Calculated properties

Y5Ni2Au2 (space group Cmce) by r²SCAN → electrons per atom (filled shells, Y 4d) 2.1, band centre from the Fermi level (filled shells, Y 4d) -1.97 eV, electrons per atom (filled shells, Ni 3d) 8.9, band centre from the Fermi level (filled shells, Ni 3d) -1.95 eV, electrons per atom (filled shells, Au 5d) 9.5, band centre from the Fermi level (filled shells, Au 5d) -5.16 eV
VZr$_{5}$N$_{6}$ (space group P$\bar{3}$m1, No. 164) by PBEsol (remark: not the ground state; doubtful) → lowest optical phonon at the zone centre (negative if imaginary) 97.93 cm⁻¹
film of cubic PbTe(100) on cubic Rb$_{3}$AuO(110) by r2SCAN+rVV10 with HSE06 band edges → valence offset (film less substrate) -0.752 eV, conduction offset (film less substrate) -1.34 eV
CoIr4Ga5 (space group P4/mmm) by r²SCAN → log moment slope with log volume 1.89, hydrostatic bulk modulus 229 GPa